DFT results

With DFT (r2SCAN), we obtain for Ga$_3$OsSc$_4$ (space group P4/mmm) a C$_{abs}$/V of a small sphere in water (400–700 nm) of 11 μm²/μm³ and a C$_{abs}$/V of a small sphere in water (700–1350 nm) of 2.8 μm²/μm³.